Calculations on Lu3YO6 in C2/m with r²SCAN+rVV10 yield a ρ of 9.08 g/cm3, a formation energy with respect to competing phases of 41 meV atom⁻¹ and a cohesive energy (E_coh) of 7.40 eV/atom.
Calculations on LiSr4AsSe3 in P3m1 with DFT-r2SCAN yield a ρ of 4.32 g/cm3, a formation energy with respect to competing phases of 28 meV atom⁻¹ and a cohesive energy (E_coh) of 4.09 eV/atom.
Calculations on KCo2As2 in I4/mmm with r²SCAN+rVV10 yield a ρ of 5.44 g/cm3, a formation energy with respect to competing phases of -41 meV atom⁻¹, a cohesive energy (E_coh) of 3.78 eV/atom and an electronic density of states at the Fermi level N(EF) of 0.35 per eV per atom.
With DFT-r2SCAN, we obtain for VMnCo3Sn in C2/m a ρ of 8.51 g/cm3, a formation energy with respect to competing phases of -17 meV atom⁻¹, a cohesive energy (E_coh) of 4.38 eV/atom and an electronic density of states at the Fermi level N(EF) of 0.31 per eV per atom.